First-principles data

| Formula | Space group | Theory | Result |
|---|---|---|---|
| Ga4Ni2Ti3 | C2/m, monoclinic | r2SCAN | C46 2.1 GPa |
| Zr3Ni2PdAl3 | P-62m | r2SCAN | C11 231 GPa; C12 79.3 GPa; C13 133 GPa; C33 167 GPa; C44 95.8 GPa |
| InAu3Zr4 | P4/mmm, tetragonal | r2SCAN | C11 145 GPa; C12 80.9 GPa; C13 108 GPa; C33 185 GPa; C44 74.0 GPa; C66 44.7 GPa |
| Hf5Pd9P7 | Amm2 | r2SCAN | C11 223 GPa; C12 134 GPa; C13 139 GPa; C22 213 GPa; C23 124 GPa; C33 217 GPa |
| Sn3Pd2IrY3 | P-62m, hexagonal | r2SCAN | C11 177 GPa; C12 65.4 GPa; C13 96.8 GPa; C33 128 GPa; C44 54.9 GPa |
| La2RhRuO8 | P-1 | r2SCAN | C45 -3.9 GPa; C46 10.5 GPa; C56 12.9 GPa |
| Y3RhIr2In2Sn | Amm2 | r2SCAN | C11 137 GPa; C12 102 GPa; C13 99.2 GPa; C22 158 GPa; C23 106 GPa; C33 152 GPa |